Computed values

Formula; Symmetry; Case; Method; Remark; Result; observed
eta-phase W3Co3C; -; -; r²SCAN; -; magnetic moment 0.7 μB/atom; -
hexagonal CsRbNiC2; P-6m2; -; HSE; -; ΔHf 0.1 eV/atom; -
monoclinic MgHf2Ti3N6; C2/m; -; r²SCAN; -; "density of states at the Fermi level with spin-orbit coupling 0.27 per eV per atom; atomisation energy per atom including spin-orbit effects 6.52 eV/atom"; -
fcc silver; -; Se in dilute solid solution; r²SCAN; it replaces Ag; "heat of solution with respect to the pure elemental solute 0.08 eV; enthalpy of dissolution per solute atom at saturation 0.48 eV; ΔV on adding the solute 5.3 Å³ per solute atom; binding energy Eb of the most strongly bound adjacent solute–vacancy pair 0.27 eV"; -
orthorhombic Sr4GaTaO8; Cmmm; -; r²SCAN shifted to the HSE06 gap; -; "photon energy hν at the 1 per micron onset of direct absorption 5.52 eV; calculated absorption onset relative to the band gap 0.35 eV; photon energy hν at the 10 per micron onset of direct absorption 5.69 eV; α_direct at λ = 589 nm 0.00 per μm; η_max of an ideal 0.5 μm thick solar cell (direct transitions only) 0.0 %"; -
monoclinic Ag2VPO6; C2/m; -; r²SCAN; -; "average electronic part of the relative permittivity 4.592; mean long-wavelength refractive index 2.143"; -
silica(110) [I-42d] on top of cubic zinc selenide (100); -; -; r²SCAN+rVV10; -; minimum distance across the interface d_min 1.92 Å; -
tetragonal Mg2Ga5; I4/mmm; Va_Mg^× defect, 28-atom cell; r²SCAN+SOC; -; electronic density of states near the Fermi level (within about 0.4 eV) 0.285 states/eV per atom; -
cubic Li2Mg2P3O9N; P2_13; C_O defect, site 12b at -0.01 0.63 0.1; r²SCAN with HSE06 band edges; -; "E(-1/-2) - E_VBM 5.27 eV; E_CBM - E(-1/-2) 2.19 eV"; -
Rb3Ag2PbCl9; P-3m1; -; r²SCAN+rVV10; -; "ε″ (interband, 3 eV) 0.46; ε″ (interband, 5 eV) 1.4"; -
monoclinic NaAuP; C2/m; -; r²SCAN; -; "shortest P–P distance 2.25 Å; minimum gold–phosphorus bond distance d_min 2.39 Å; minimum sodium–phosphorus bond distance d_min 2.85 Å"; -
nickelbischofite (NiCl2·6H2O); -; -; r²SCAN+U+rVV10; -; average spin moment ms per Ni site including the moments it induces 2 Bohr magnetons; -
CdAlSbTe; R3m; -; r²SCAN+rVV10; -; "pressure coefficient of the band gap dE_g/dP 120 meV/GPa; calculated ∂Eg/∂(ln V) -5.95 eV; calculated derivative of the smallest direct gap with respect to ln V -5.95 eV; bulk modulus (K) 49.4 GPa"; -
(Al2O3)0.515(MgO)0.333(SiO2)0.152 glass; -; -; r²SCAN+rVV10; "a learned potential made the glass; this method failed its lab check; its conductivities tend to be low"; AF thermal conductivity at 600 K 1.73 W/mK; -
monoclinic Y2Cu3Zn; Cm; -; r²SCAN; -; "plasma frequency 3.97 eV; RMS Fermi velocity 4.13 ×10⁵ m/s; λ × ρ0 14.4 ×10⁻¹⁶ Ω m²; lowest plasma frequency ωp 3.18 eV; largest principal value of ωp 4.82 eV; resistivity × MFP along the best axis 11.5 ×10⁻¹⁶ Ω m²"; -
triclinic Cs2Al2O(PO4)2; P-1; at 300 K; r²SCAN; -; cubic anharmonic force as a percentage of the harmonic force at classical thermal displacements 14; -
1T-zirconium disulfide; -; Ta_Zr defect, in the growth that favours it most; r²SCAN+rVV10 with HSE06 band edges; -; defect formation energy E^f for a mid-gap Fermi level 0.00 eV; -
rhombohedral Ti2AlC; R3m; -; r²SCAN; -; "average partial charge on titanium by Bader partitioning 1.42 e; average partial charge on aluminum by Bader partitioning -0.76 e; average partial charge on carbon by Bader partitioning -2.08 e"; -
rhombohedral NiIr2Pd; R-3m; -; r²SCAN; -; density of states at the Fermi level with spin-orbit coupling 1.01 per eV per atom; -
monoclinic Ti3Ni4As4; Pm; -; r²SCAN; -; "partial DOS of Ti 3d states at EF per eV and Ti atom 0.41; partial DOS of Ni 3d states at EF per eV and Ni atom 0.17; partial DOS of As 4s states at EF per eV and As atom 0.005; partial DOS of As 4p states at EF per eV and As atom 0.062"; -
GeBiSbTe4; -; 2D sheet; HSE; -; calculated bandgap energy 0.6 eV; -
orthorhombic SrBi2Ta2O9 (strontium bismuth tantalate); Aea2; (010) face, outermost layer SrO, subsurface 2 O, from the bulk band edges; HSE; -; surface EA 0.7 eV; SrBi2Ta2O9 (Cmc21): surface electron affinity 3.4 eV (film, XPS)
triclinic Zr3TiNb2N6; P1; O_i^× defect, 24-atom cell; GGA-PBEsol; -; electronic density of states near the Fermi level (within about 0.4 eV) 0.333 states/eV per atom; -
orthorhombic SrCaGa4O8; Imm2; -; r²SCAN; signs depend on the cell's orientation; "frequency-doubling coefficient d33 -1.50 pm/V; frequency-doubling coefficient d32 0.90 pm/V; frequency-doubling coefficient d31 0.47 pm/V"; -
hexagonal Sc4InSnC2; P-6m2; -; r²SCAN; -; "L* (CIELAB colour) 76; CIELAB a* -1; color parameter b* 12; CIELAB chroma C* 12"; -
tetragonal Pb2RuO5; I4mm; -; r²SCAN+rVV10 shifted to the HSE06 gap; -; "calculated absorption onset relative to the band gap 0.06 eV; photon energy hν at the 10 per micron onset of direct absorption 2.38 eV; α_direct at λ = 589 nm 0.00 per μm; η_max of an ideal 0.5 μm thick solar cell (direct transitions only) 15.1 %"; -
rhombohedral Sn2GeSi; R3m; -; GFN1-xTB (tight binding); -; average volume per atom 28 Å^3/atom; -
orthorhombic GaB2As2Sb; Imm2; -; HSE; doubtful: it includes the strain energy of another functional's geometry; ΔHf 0.1 eV/atom; -
cubic Ho3SnN; Pm-3m; -; r²SCAN; -; "polarization-dependent reflectance difference (633 nm) 0 points; a* − b* 19.8"; -
cubic Tl3HgO4; Pm-3m; -; r²SCAN; -; calculated bandgap energy 0.0 eV; -
rhombohedral ScAsTe3; R3m; -; HSE06+D3; -; "calculated minimum direct band gap 1.00 eV; crystallographic density Dx 6.25 g/cm3; energy above the convex hull of competing phases 17 meV per atom"; -
monoclinic AlGa3O6; Cm; -; r²SCAN; -; bulk elastic modulus 187 GPa; -